{"compound": "Cu3In3O8", "space_group": "P21/c", "method": "r2SCAN meta-GGA", "slope of E_g versus pressure [meV/GPa]": 5.3, "calculated bandgap volume deformation potential α_V [eV]": -0.75, "calculated volume deformation potential of the minimum direct band gap [eV]": -1.31, "logarithmic volume derivative of the magnetic moment": 0.21, "hydrostatic bulk modulus [GPa]": 141}
{"compound": "LiBiInO4", "space_group": "Imma", "method": "r2SCAN meta-GGA", "shortest Li–O bond length [angstrom]": 2.09, "shortest In–O bond length [angstrom]": 2.18, "shortest Bi–O bond length [angstrom]": 2.23}
{"compound": "Sr4SbNTe", "space_group": "Cmcm", "method": "r2SCAN+rVV10", "root-mean-square displacement of strontium atoms along a at 298 K [angstrom]": 0.110, "b-axis RMS displacement of Sr at 298 K [angstrom]": 0.109, "rms thermal displacement of Sr atoms parallel to c at 298 K [angstrom]": 0.110, "root-mean-square displacement of antimony atoms along a at 298 K [angstrom]": 0.104, "b-axis RMS displacement of Sb at 298 K [angstrom]": 0.091, "rms thermal displacement of Sb atoms parallel to c at 298 K [angstrom]": 0.104}
{"compound": "PbGe4SSe4", "space_group": "R3m", "method": "DFT (PBEsol)", "lowest optical phonon frequency at Γ (imaginary shown as negative) [cm^-1]": 35.28}
{"compound": "Li2BeSiO4", "space_group": "Pc", "method": "r2SCAN meta-GGA", "maximum polar LO phonon wavenumber [cm^-1]": 1068}
{"compound": "Cu8GeS6", "space_group": "Pmn21", "method": "r2SCAN meta-GGA", "remark": "without LO-TO splitting", "highest optical phonon frequency at Γ [cm^-1]": 460}
{"compound": "La4SeS3", "space_group": "Pm-3m", "method": "r2SCAN+D3(BJ)-ATM", "volume [Å³ per atom]": 26.0}
{"compound": "Na3LiB4C4", "space_group": "P-6m2", "method": "DFT (PBEsol)", "K_0 [GPa]": 143}
{"compound": "NiGeTe4", "space_group": "P2/m", "method": "r2SCAN+rVV10", "layer thickness between outermost atomic planes [angstrom]": 3.24, "interlayer distance in the bulk crystal [angstrom]": 5.95, "d_min (interlayer, atom to atom) [angstrom]": 3.38}
{"compound": "Mo(N3)3", "space_group": "Pm-3m", "system": "double counting: following, bands: r2scan, kelvin: 600", "method": "r2SCAN+DMFT at 600 K", "magnetic-ion character at the poorer band edge in DMFT, set to 0 if gapless or if a wide band determines the gap [%]": 0.00}
{"compound": "Ni2CrSe4", "space_group": "P-42m", "method": "rev-vdW-DF2", "mass per unit volume [g/cm³]": 5.446, "average nearest-neighbor distance ⟨d_NN⟩ [angstrom]": 2.282, "unit cell dimension a [angstrom]": 5.299, "c lattice constant [angstrom]": 5.269, "mean distance d_avg of the 4 nearest atoms from the Ni site [angstrom]": 2.320}
{"compound": "Hg4BeSe5", "space_group": "I-4", "system": "Al on Be's site", "method": "r2SCAN+rVV10 with HSE06 band edges", "remark": "Its formation energy is below zero at every Fermi level, so either the crystal takes up this defect in bulk, or a competing phase that would limit it isn't listed", "ε(+1/0) − E_v [eV]": 0.62, "E_c − ε(+1/0) [eV]": 0.00}
{"compound": "Fm-3m CoSi2(111) on P-3m1 SrMg2Sb2(0001)", "method": "r2SCAN+rVV10", "remark": "this method failed a lab check: work of separation", "interface separation energy [J/m^2]": 1.16}
{"compound": "Y3Zn4Ge4", "space_group": "Immm", "method": "r2SCAN meta-GGA", "bulk resistivity times mean free path along the axis where the product is largest [×10⁻¹⁶ Ω m²]": 26.4}
{"compound": "CaMgMo2N6", "space_group": "P1", "system": "+2% (010) biaxial strain", "method": "HSE06@PBE", "calculated minimum vertical band gap [eV]": 1.181}
{"compound": "BiSeBr", "space_group": "Pnma", "system": "T/K = 300", "method": "r2SCAN+rVV10", "lattice thermal conductivity (κ_l) along [100] [W m⁻¹ K⁻¹]": 0.48, "lattice thermal conductivity κ_l in the b direction [W m⁻¹ K⁻¹]": 2.0, "lattice thermal conductivity along the c axis [W m⁻¹ K⁻¹]": 0.62}
{"compound": "Mn7W2N9", "space_group": "C2", "method": "r2SCAN meta-GGA", "calculated energy gap [eV]": 0.00}
{"compound": "BiFeO4", "space_group": "I41md", "system": "at 600 K", "method": "r2SCAN+U", "median mean free path of heat-carrying phonons [nm]": 21, "median v_g (heat carriers) [km s⁻¹]": 2.8, "median τ of heat-carrying phonons [ps]": 6.6}
{"compound": "CaZrSb2", "space_group": "R3m", "method": "r2SCAN meta-GGA", "volume [Å³ per atom]": 28.7}
{"compound": "BiInTe3", "space_group": "P21/m", "system": "sheet, 2 layers", "method": "r2SCAN+D3(BJ)", "cleavage energy E_cl [J/m^2]": 0.20}
{"compound": "C4H5O4NS", "space_group": "P-1", "method": "r2SCAN+rVV10", "formation energy relative to the convex hull [meV/atom]": 266, "atomization energy per atom [eV/atom]": 4.63, "mass per unit volume [g/cm³]": 1.87}
{"compound": "Rb2PtClF3", "space_group": "Amm2", "method": "HSE06 hybrid DFT", "calculated minimum direct energy gap [eV]": 3.99, "calculated band gap with SOC [eV]": 3.68, "calculated smallest same-k valence-to-conduction gap with SOC [eV]": 3.83}
{"compound": "CdGeN2", "space_group": "I-42d", "system": "substitutional C on the N site", "method": "r2SCAN with HSE06 band edges", "ε(+3/+2) − E_v [eV]": 0.15, "E_c − ε(+3/+2) [eV]": 1.87, "ε(0/-1) − E_v [eV]": 1.48, "E_c − ε(0/-1) [eV]": 0.54}
{"compound": "Mo6B3C", "space_group": "Amm2", "method": "HSE12", "calculated energy gap [eV]": 0.00}
{"compound": "Tl3Pu2Br8", "space_group": "C2/m", "method": "r2SCAN+U", "6s-projected local density of states at the Fermi level per eV per thallium atom": 0.001, "6p-projected local density of states at the Fermi level per eV per thallium atom": 0.016, "6d-projected local density of states at the Fermi level per eV per plutonium atom": 0.016, "5f-projected local density of states at the Fermi level per eV per plutonium atom": 2.51, "4p-projected local density of states at the Fermi level per eV per bromine atom": 0.019}
{"compound": "A15 Nb3Au", "method": "r2SCAN meta-GGA", "Curie temp. [K]": 31, "mean-field ordering temperature [K]": 34, "Curie–Weiss θ [K]": 34, "width of the magnon spectrum [meV]": 115}
{"compound": "Li2CaRuCl8", "space_group": "P-1", "method": "r2SCAN+rVV10", "formation energy relative to the convex hull [meV/atom]": 49, "atomization energy per atom [eV/atom]": 3.58, "mass per unit volume [g/cm³]": 2.62}
{"compound": "C17H15NO3", "space_group": "P-1", "method": "r2SCAN+rVV10", "average QTAIM atomic volume of C [Å3]": 9.7, "average QTAIM atomic volume of H [Å3]": 6.6, "average QTAIM atomic volume of O [Å3]": 15.9, "average QTAIM atomic volume of N [Å3]": 13.4}
{"compound": "BaPdSnSi2", "space_group": "I4mm", "method": "WC", "DOS within ~0.2 eV of E_F [states/eV per atom]": 0.369}
{"compound": "Sc6AlTe2", "space_group": "P-62m", "method": "r2SCAN meta-GGA", "logarithmic volume derivative of the magnetic moment": -2.42, "hydrostatic bulk modulus [GPa]": 70.5}
{"compound": "Ce2GdRu2", "space_group": "C2/c", "method": "r2SCAN meta-GGA", "formation enthalpy [eV/atom]": -0.40}
{"compound": "Ba2Gd2Co4O11", "space_group": "P2/m", "method": "HSE06 hybrid DFT", "remark": "In HSE06's run a moment on Co fell from 2.61 to 1.66 μB. In many like cases that we examined, a state that kept its moment lay lower in HSE06, so this gap may be a higher state's, and far off", "magnitude of the largest Gd magnetic moment within atomic spheres [μ_B]": 6.93, "magnitude of the largest Co magnetic moment within atomic spheres [μ_B]": 2.72, "magnitude of the largest O magnetic moment within atomic spheres [μ_B]": 0.14}